Computed values

TiP2O7 (space group P21/c) | r2SCAN | electron mass parallel to the b-axis 2.0 m0 | electron effective mass in a direction tilted 7 degrees from the a axis 3.6 m0 | electron effective mass at 7° from the normal to the ab plane 8.3 m0